Computed values

With HSE06 hybrid DFT, we obtain for Na$_5$YO$_4$ [Pbca] a net moment per formula unit of 0.00 μB.
With HSE06 hybrid DFT, we obtain for Sc(C2H3O3N2)(OH)F [P-1] a net moment per formula unit of 0.00 μB.